Simulation summary

Crystal & Space group & System & Method & Remark & Result \\
\hline
monoclinic Ag$_{2}$Au$_{3}$Ga$_{2}$ intermetallic & No. 12 & - & DFT (r2SCAN) & metallic, and in good metals electrons carry most of the heat & bulk over shear modulus 4.59; longitudinal sound speed 3.17 km/s; transverse sound speed 1.30 km/s; mean sound speed 1.47 km/s; Debye temperature 169 K; minimum lattice thermal conductivity 0.48 W/(m K) \\
Fm-3m Al(110) on Pm-3m CsAu(110) & - & - & r²SCAN+rVV10 & this method failed a lab check: work of separation & work of separation 1.07 J/m² \\
hexagonal CP$_{2}$Ti$_{6}$ & No. 189 & - & DFT (r2SCAN) & - & absorption of a small sphere in water (400 to 700 nm) 16 μm²/μm³; absorption of a small sphere in water (700 to 1350 nm) 3.5 μm²/μm³ \\
monoclinic AsLiSe$_{2}$ & No. 9 & - & DFT (r2SCAN) & - & mean on site force constant (Li) 17 N/m; mean on site force constant (As) 146 N/m; mean on site force constant (Se) 92 N/m \\
monoclinic C$_{16}$H$_{12}$CoN$_{6}$S$_{2}$(201) slab & No. 15 & H-terminated, with S (out of C$_{2}$HNS), H (out of C$_{2}$HNS), C (out of CH), C$_{2}$H, H (out of CHN), half a layer of H$_{2}$N$_{2}$, CN (out of CHN), C, H (out of CH), C, H, C$_{2}$NS (out of C$_{2}$HNS), Co, C$_{2}$HN (out of C$_{2}$HNS) and C beneath, from the bulk band edges & r²SCAN+rVV10 & - & surface electron affinity 3.8 eV \\
Cu2SnCl6 & R3 & - & r²SCAN+rVV10 & - & electron mass (in the ab plane) 0.46 m_e; electron mass (along c) 1.1 m_e \\
C4H5BrN2S & Pca21 & - & r²SCAN+rVV10 shifted to the HSE06 gap & - & onset of direct absorption at 1 per μm 3.19 eV; computed onset above band gap 0.06 eV; onset of direct absorption at 10 per μm 3.22 eV; direct absorption at 589 nm 0.00 per μm; efficiency of an ideal solar cell 0.5 μm thick by direct absorption 2.8 % \\
tetragonal lanthanum magnesium germanide LaMg$_{2}$Ge$_{2}$ & No. 123 & - & DFT (r2SCAN) & - & resistivity times mean free path along worst axis 36.0 ×10⁻¹⁶ Ω m² \\
LuNb0.5Ta0.5O4 & C2/c & random alloy & DFT (r2SCAN) & - & mean nearest neighbour distances (Nb–O) 1.89 Å; mean nearest neighbour distances (Ta–O) 1.90 Å \\
VRh$_{3}$ (100) on a t-ZrO$_{2}$ (001) substrate & - & - & r²SCAN+rVV10 & - & shortest distance across 1.84 Å; interface dipole 0.23 eV \\
hexagonal Ce$_{5}$AgSn$_{3}$ intermetallic & No. 193 & (10-10)-oriented surface, Sn-terminated, with Ce beneath & DFT (r2SCAN) & - & work function 3.7 eV \\
Hf2RuPd & Fm-3m & - & DFT (r2SCAN) & - & unscreened plasma energy of free electrons 5.54 eV; lowest plasmon 12.20 eV; plasmonic quality −ε1/ε2 at 633 nm 0.40; sunlight absorbed by an opaque piece 41 %; daylight through a 10 nm film 44 %; mean interband ε2 from 800 to 2500 nm 34 \\
tetragonal CoCuGa$_{2}$ intermetallic & No. 123 & - & DFT (r2SCAN) & - & reflectance (450 nm) 48 %; reflectance (550 nm) 52 %; reflectance (633 nm) 50 %; reflectance (650 nm) 50 % \\
hexagonal antiperovskite Ba$_{3}$NSb & No. 194 & antimony self-interstitial & r²SCAN+rVV10 with HSE06 band edges & - & unpaired electrons (charge +2) 1; unpaired electrons (charge +1) 0.00; unpaired electrons (charge -1) 0.00 \\
cubic lanthanum yttrium oxide LaY$_{3}$O$_{6}$ & No. 206 & La 3d, reference: fcc lanthanum, in space group 225 & DFT (r2SCAN) & - & initial state part of the shift -4.36 eV \\
monoclinic ReSSe & No. 12 & - & optPBE-vdW & - & lowest optical phonon at the zone centre (negative if imaginary) -225.2 cm⁻¹ \\
cubic barium silver antimonide Ba$_{2}$AgSb & No. 225 & hydrogen in an interstitial position, at the allowed chemical potentials that minimize its formation energy & r²SCAN+rVV10 with HSE06 band edges & - & formation energy with Fermi level in mid gap 1.15 eV \\
triclinic bismuth niobium oxide Bi$_{3}$NbO$_{7}$ & No. 2 & electrons as charge carriers & r²SCAN with spin–orbit coupling & - & Seebeck coefficient at 300 K (doping 1e+18 per cm³) -670 μV/K; Seebeck coefficient at 300 K (doping 1e+19 per cm³) -472 μV/K; Seebeck coefficient at 300 K (doping 1e+20 per cm³) -278 μV/K; Seebeck coefficient at 300 K (doping 1e+21 per cm³) -97 μV/K \\
Sn6Mn6Y (10-11) surface & P6/mmm, no. 191 & - & DFT (r2SCAN) & - & work function 4.3 eV \\
triclinic Ag$_{2}$AsO$_{6}$V & No. 2 & - & hybrid DFT (HSE06) & - & computed least direct gap 2.96 eV; computed band gap with spin-orbit coupling 2.88 eV \\
orthorhombic barium tin sulfide BaSn$_{5}$S$_{6}$ & No. 31 & temperature: 300 & Boltzmann equation in PET-MAD, on a structure that the potential relaxed and DFT didn't & - & mean width of the phonons, as a share of their frequency, at 300 K by the Boltzmann equation in a learned potential 19.77 % \\
Zn$_{0.34}$In$_{0.3}$Zr$_{0.25}$Ga$_{0.11}$O$_{x}$ glass & - & - & DFT (r2SCAN) & a learned potential made the glass & static dielectric constant 17.138 \\
rhombohedral silver aluminum sulfide AgAlS$_{2}$ & No. 166 & p-type transport & r²SCAN with spin–orbit coupling & - & Seebeck coefficient at 900 K (doping 1e+18 per cm³) 766 μV/K; Seebeck coefficient at 900 K (doping 1e+19 per cm³) 568 μV/K; Seebeck coefficient at 900 K (doping 1e+20 per cm³) 370 μV/K; Seebeck coefficient at 900 K (doping 1e+21 per cm³) 184 μV/K \\
tetragonal LaTi$_{2}$PdAu intermetallic & No. 107 & - & hybrid DFT (HSE06) & - & lowest optical phonon at the zone centre (negative if imaginary) 98.14 cm⁻¹ \\